Calculated properties

With r2SCAN, we obtain for RhGe₁₃Si₁₇P (space group P1, triclinic) a minimum Rh–Si interatomic distance of 2.28 angstrom, a minimum Rh–P interatomic distance of 2.30 angstrom, a minimum Si–P interatomic distance of 2.31 angstrom, a d_NN(Si–Si) of 2.33 angstrom, a minimum Ge–P interatomic distance of 2.34 angstrom and a minimum Ge–Si interatomic distance of 2.38 angstrom.
With r2SCAN, we obtain for YRhO3 (space group Pnma) a hole Fröhlich coupling constant of 1.56, a binding energy of the hole polaron of 75 meV, a polaron-renormalised hole mass of 2.7 m₀ and an average energy of the polar longitudinal-optic modes of 47 meV.
With r2SCAN+U, we obtain for Ba₂AlV₂F₁₁ (space group P3₂, trigonal) a magnetic moment of 0.00 Bohr magnetons per atom.
Calculations on Mg₂Rh₅BeB₂ (space group P4/mbm, tetragonal) with r2SCAN yield a bare Drude plasma energy of 4.90 eV, a lowest of the three principal unscreened plasma energies of 3.50 eV, an energy of the lowest-lying plasmon of 17.20 eV, a negative of the ratio of the real to the imaginary part of the permittivity at 633 nm of 0.19, a solar absorptivity of the opaque material of 40 % and a daylight transmission at 10 nm thickness of 33 %.
With r2SCAN, we obtain for Ir₂Cu₃ (space group R3̄m, rhombohedral) an iridium 5d density of states at the Fermi energy per eV per iridium atom of 0.98 and a copper 3d density of states at the Fermi energy per eV per copper atom of 0.15.
Calculations on BaYCuS3 (space group Cmcm) (at 600 K) with r2SCAN yield a cubic-to-harmonic force ratio in percent at classical thermal displacements of 27, a Γ_4ph as a percentage of Γ_total for heat-carrying phonons of 22 and a percentage of lattice thermal conductivity from wave-like tunnelling of 15.
Calculations on LaCoC₂ (space group Cc, monoclinic) with r2SCAN+SOC (remark: The undoped crystal's own electrons and holes change the coefficient by 10 μV/K or more up to 10²⁰ per cm³ at 300 K, up to 10²¹ at 600 K and up to 10²¹ at 900 K, and the second set's often at heavier doping and lower temperature too. Those values, of which some even have their sign reversed, hang on the gap, and on giving electrons and holes the same relaxation time. r2SCAN usually makes a gap too narrow. HSE06 gives these bands a gap of 0.31 eV) yield a Seebeck coefficient S (undoped, DOS scattering, 300 K) of -36 μV K⁻¹, a Seebeck coefficient S (undoped, DOS scattering, 600 K) of -5 μV K⁻¹ and a Seebeck coefficient S (undoped, DOS scattering, 900 K) of -5 μV K⁻¹.
Calculations on CsLiSnBr₄Cl₂ (space group C2, monoclinic) ((001) biaxial strain, ε = -2%) with PBEsol yield a wavenumber of the lowest-lying optical phonon at the Brillouin zone centre (negative if imaginary) of 29.78 cm⁻¹.
With r2SCAN+rVV10, we obtain for C₁₇H₁₅BrOS (space group P2₁, monoclinic) a mean Bader atomic volume of carbon of 10.4 Å^3, a mean Bader atomic volume of hydrogen of 6.6 Å^3, a mean Bader atomic volume of oxygen of 13.8 Å^3, a mean Bader atomic volume of sulfur of 25.5 Å^3 and a mean Bader atomic volume of bromine of 34.4 Å^3.
With r2SCAN, we obtain for BaBr₂F₈ (space group I4̄, tetragonal) a stiffness coefficient c11 of 33.4 GPa, a stiffness coefficient c12 of 15.3 GPa, a stiffness coefficient c13 of 17.0 GPa, a stiffness coefficient c33 of 22.4 GPa, a stiffness coefficient c44 of 8.0 GPa and a stiffness coefficient c66 of 8.0 GPa.
Calculations on Sr₂CuZn (space group R3m, rhombohedral) (+3.6% strain applied along the [112̄0] axis) with r2SCAN yield a wavenumber of the lowest-lying optical phonon at the Brillouin zone centre (negative if imaginary) of 63.58 cm⁻¹.
With HSE06, we obtain for PdPbF₆ (space group R3̄m, rhombohedral) a calculated largest energy gap near the Fermi level of 3.268 eV and a calculated energy gap between occupied and unoccupied states of 3.268 eV.